DFT results

r2SCAN run on KCuTiSe₃ (space group Cmcm) finished: unit-cell volume = 547.4 Å³, number of formula units Z = 4